crystal & space group & system & functional & remark & result \\
\hline
NbRb$_{2}$Te$_{3}$O$_{12}$ & R$\bar{3}$m, no. 166 & - & DFT-r2SCAN & - & formation energy -1.65 eV per atom \\
Ba2Gd2O5 & P4mm & - & DFT-r2SCAN & - & largest magnetic moment from the spin density integrated over an atomic sphere 6.80 μB \\
delafossite silver indium oxide & - & In on the Ag site ($\mathrm{In_{Ag}}$) & r2SCAN with HSE06 band edges & further charges may be stable & 0–0 transition energy for electron capture starting from charge state +2 0.97 eV; Franck–Condon shift for electron capture at charge +2 0.24 eV; avg. phonon energy (e⁻ capture at q = +2) 57 meV; lower limit of the Huang-Rhys parameter for electron capture at q = +2 4.3; classical ΔE$_{b}$ for nonradiative electron capture at charge +2 0.53 eV; peak photon energy emitted if electron capture by the +2 charge state is radiative 0.72 eV \\
PbGeTe$_{4}$ & I422, no. 97 & +1% biaxial strain in the (001) plane & DFT (LDA) & - & lowest ω$_{opt}$(Γ) (< 0 if imaginary) -94.56 cm-1 \\
HgCsAsSe$_{3}$ & P2$_{1}$/c, no. 14 & - & r2SCAN+rVV10 & - & ΔE$_{hull}$ 0.0 meV/atom; cohesive energy 2.72 eV per atom; volumetric mass density 5.60 g/cm³; heat of formation with spin-orbit effects included -0.611 eV per atom \\
K2HOCl & P21/m & +2% uniaxial strain along [001], other dimensions held & DFT-HSE06 & - & computed bandgap 5.44 eV \\
CuGe$_{2}$P$_{3}$ & Imm2, no. 44 & - & DFT-r2SCAN & - & vibrational free energy F$_{vib}$ at T = 50 K 46 meV/atom; vibrational free energy F$_{vib}$ at T = 100 K 43 meV/atom; vibrational free energy F$_{vib}$ at T = 200 K 30 meV/atom; vibrational free energy F$_{vib}$ at T = 600 K -102 meV/atom; vibrational free energy F$_{vib}$ at T = 1000 K -304 meV/atom \\
Ti$_{2}$GaSr$_{3}$O$_{9}$ & P$\bar{3}$m1, no. 164 & - & DFT-r2SCAN & - & average volume of strontium atoms by Bader partitioning 15.5 Å3; average volume of gallium atoms by Bader partitioning 6.6 Å3; average volume of titanium atoms by Bader partitioning 6.6 Å3; average volume of oxygen atoms by Bader partitioning 12.5 Å3 \\
Zr$_{0.8}$Si$_{0.2}$O$_{1.71}$N$_{0.19}$/4H-SiC & - & - & DFT-r2SCAN & a learned potential made the glass & gate dielectric density 4.679 g/cm³; insulator ε$_{∞}$ 4.270 \\
ZnHfN2 & P3m1 & - & strained cells' levels (r2SCAN, without spin-orbit coupling) & - & deformation potential constant for holes 1.3 eV \\
CuLi$_{4}$O$_{3}$ & Cc, no. 9 & - & DFT-r2SCAN & - & energy offset ΔE to the next same-spin valence band 0.00 eV \\
Ba$_{3}$WO$_{6}$ (tribarium tungstate) & Fm$\bar{3}$m, no. 225 & - & DFT-r2SCAN & - & computed bandgap 3.14 eV \\
Mo$_{4}$V$_{3}$ & R$\bar{3}$, no. 148 & - & DFT-r2SCAN & - & volume-normalised absorption cross-section of a small spherical particle in water over 400–700 nm 10 μm²/μm³; volume-normalised absorption cross-section of a small spherical particle in water over 700–1350 nm 3.9 μm²/μm³ \\
IrCaGe$_{2}$ & Cmcm, no. 63 & - & DFT-r2SCAN & - & formation energy -0.62 eV per atom \\
KScVCl6 & P-31c & - & r2SCAN with spin–orbit coupling & - & orbital moment of V for c-axis magnetisation -0.024 μB; V orbital moment for magnetization along [1 $\bar{1}$ 0] -0.024 μB \\
InCoFe & I4mm, no. 107 & - & PBEsol+SOC & - & density of states N(E) averaged over approximately E$_{F}$ ± 0.2 eV 0.773 states/eV per atom; maximum spin magnetic moment on a single atom 2.484 μB; largest single-atom μ$_{orb}$ (magnitude) 0.068 μB \\
IrRh$_{2}$W & Ama2, no. 40 & - & DFT-r2SCAN & metallic, and in good metals electrons carry most of the heat & Pugh's ratio B/G 2.00; v$_{l}$ 5.73 km/s; speed of sound (transverse waves) 3.14 km/s; average sound velocity 3.50 km/s; θ$_{D}$ 430 K; amorphous limit of the lattice thermal conductivity 1.1 W/m·K \\
AlMoFe$_{2}$ & Fm$\bar{3}$m, no. 225 & - & DFT-r2SCAN & - & maximum magnetic moment on an individual atom 2.23 μB; μ$_{0M}$ 0.00 T; absolute DOS spin polarization at E$_{F}$ 0.00 %; energy of the lowest non-ferromagnetic order relative to the ferromagnetic state -260 meV per magnetic atom \\
Al$_{3}$Ir$_{2}$Ba$_{2}$ & C2/m, no. 12 & - & DFT-r2SCAN & - & plasma energy ħω_p 2.95 eV; rms Fermi velocity ⟨v_F²⟩^(1/2) 4.18 ×10⁵ m/s; interconnect figure of merit ρλ 25.6 ×10⁻¹⁶ Ω m²; plasma frequency along the direction where it is lowest 2.40 eV; maximum plasma frequency 3.68 eV; ρ$_{0λ}$ along the best axis 18.0 ×10⁻¹⁶ Ω m² \\
Rh$_{12}$Sc$_{2}$P$_{7}$ & P$\bar{6}$, no. 174 & - & DFT-r2SCAN & - & ⟨q$_{Bader}$⟩(Sc) 1.70 e; ⟨q$_{Bader}$⟩(Rh) -0.20 e; ⟨q$_{Bader}$⟩(P) -0.14 e \\
Mn$_{2}$CrGeC & I4/mcm, no. 140 & - & DFT-r2SCAN & - & elastic constant C$_{11}$ 234 GPa; elastic constant C$_{12}$ 17.0 GPa; elastic constant C$_{13}$ 62.8 GPa; elastic constant C$_{33}$ 282 GPa; elastic constant C$_{44}$ 1.9 GPa; elastic constant C$_{66}$ 62.3 GPa \\
Ba2SrO3 & Immm & (103) surface, ending in O over Ba2SrO & DFT-r2SCAN & - & occupied surface-state energy relative to the VBM 0.12 eV; isotropic part of the surface stress tensor (positive for tension) 1.5 N/m \\
RuCs$_{2}$Br$_{6}$ & I4/mmm, no. 139 & - & r2SCAN+rVV10 & - & m$_{e}$* (∥ ab) 19 m₀; electron m* (∥ c) 15 m₀ \\
SrAgIn2 & Cmcm & - & DFT-r2SCAN & - & plasma energy ħω_p 4.00 eV; rms Fermi velocity ⟨v_F²⟩^(1/2) 7.09 ×10⁵ m/s; interconnect figure of merit ρλ 23.1 ×10⁻¹⁶ Ω m²; plasma frequency along the direction where it is lowest 3.54 eV; maximum plasma frequency 4.31 eV; ρ$_{0λ}$ along the best axis 19.2 ×10⁻¹⁶ Ω m² \\
SnSc$_{2}$C MAX phase & - & - & DFT-r2SCAN & - & real part of the dielectric constant at a wavelength of 633 nm -3.5; ε″(633 nm) 18 \\
Nb$_{5}$HfC$_{4}$ & C2/m, no. 12 & - & SevenNet-0 (machine-learned potential) & - & formation energy -0.61 eV per atom \\
filled beta-cristobalite-type TaCsN$_{2}$ & - & - & PET-OMat-S (machine-learned potential) & - & longitudinal wave speed c$_{L}$ in a polycrystal 4.743 km/s; transverse wave speed c$_{T}$ in a polycrystalline solid 2.177 km/s; θ$_{D}$^el 258.8 K \\
1:2 ordered perovskite barium magnesium niobium oxide & - & - & r2SCANh & of the electrons alone, at long wavelengths & index of refraction 2.07; double refraction 0.0298 \\
CaCu2Al & P63/mmc & - & DFT-HSE06 & - & density of states N(E) averaged over approximately E$_{F}$ ± 0.2 eV 0.376 states/eV per atom \\
Rh$_{6}$CeSi$_{4}$ & P$\bar{6}$m2, no. 187 & - & DFT-r2SCAN & - & formation energy -1.03 eV per atom \\
cristobalite-type germanium(IV) oxide & P4$_{1}$2$_{1}$2, no. 92 & Ga incorporated on the Ge sublattice ($\mathrm{Ga_{Ge}}$) & DFT-HSE06 & - & (0/1-) charge transition level above the VBM 1.60 eV; (0/1-) charge transition level below the CBM 3.85 eV \\
TmNdS$_{3}$ & P2$_{1}$/m, no. 11 & - & DFT-r2SCAN & - & formation energy -2.41 eV per atom \\